First-principles data

At the HSE06 level, Cu2HgI5 (P1) shows a computed E_gap of 0.53 eV.
According to SG4, the (110) face of Ni₄ZnAl₃ (P4/mmm) (10.1 Å film) has a computed E_gap of 0.00 eV.
According to HSE06, AuInS₂ (R3̄m) has a computed E_gap of 1.84 eV.
At the optPBE-vdW level, RuNiCu5Al (Pmm2) (at 2 GPa) shows a computed E_gap of 0.00 eV.
According to HSE06, K₄RaU₃O₁₂ (R3̄m) has a computed E_gap of 4.01 eV.
According to HSE06, Zn₃PBr₂Cl (Pm) has a computed E_gap of 2.83 eV.
At the TPSSh level, Mg₅ZnSe₃Te₃ (P3m1) shows a computed E_gap of 2.50 eV.
According to r2SCAN, SrAuIn (Pnma) (+2.25% biaxial strain in the (001) plane, other dimensions held) has a computed E_gap of 0.00 eV.
At the HSE06 level, Ba3PN (Pmc21) shows a computed E_gap of 1.66 eV.
At the HSE06 level, LiHg2GaS4 (I-42m) shows a computed E_gap of 1.98 eV.
According to r2SCAN, LaB5O9 (P21/c) has a computed E_gap of 5.42 eV.
At the TPSS level, Ca2La4Mn2ON (I4/mmm) shows a computed E_gap of 0.00 eV.
At the PBEsol level, CuGa₄AlTe₈ (P4̄2m) (+3% uniaxial strain along [001], other dimensions held) shows a computed E_gap of 0.21 eV.
According to HSE06, CrS2 (R-3m) has a computed E_gap of 0.00 eV.
At the HSE06 level, AgZn₂GaO₄ (I4̄2m) (at 4 GPa) shows a computed E_gap of 1.65 eV.
At the HSE06 level, C₁₄H₁₆F₂O₂ (P1̄) shows a computed E_gap of 5.29 eV.
According to LDA, VPdNi2Ge2 (P4mm) (at 10 GPa) has a computed E_gap of 0.00 eV.
According to HSE12s, LaYPt₂B₂N₂ (P4mm) has a computed E_gap of 0.00 eV.
At the HSE06 level, KCmW₂O₈ (C2/c) shows a computed E_gap of 4.89 eV.
At the r2SCAN+SOC level, MoCo5 (P-62m) (remark: doubtful) shows a computed E_gap of 0.00 eV.
At the r2SCAN+rVV10 level, KLiSr₂Cl₆ (R3) shows a computed E_gap of 6.02 eV.
According to r2SCAN+rVV10, Sn2VO4F (P21/c) has a computed E_gap of 0.00 eV.
According to HSE06, CoTi₄Te₈ (C2/m) has a computed E_gap of 0.00 eV.
According to HSE06, a substitutionally disordered alloy of Bi₀.₅Sc₀.₅FeO₃ (R3c) has a computed E_gap of 3.09 eV.